Calculations on CeYP<sub>2</sub> (space group No. 166) with DFT-r2SCAN yield a field gradient Vzz (Y) of -0.40 ×10²¹ V/m², a field gradient's asymmetry (Y) of 0.00, a field gradient Vzz (P) of 0.06 ×10²¹ V/m² and a field gradient's asymmetry (P) of 0.00.
With DFT-r2SCAN, we obtain for La<sub>2</sub>FeCo<sub>3</sub> (space group No. 8) a field gradient Vzz (Fe) of -4.15 ×10²¹ V/m² and a field gradient's asymmetry (Fe) of 0.05.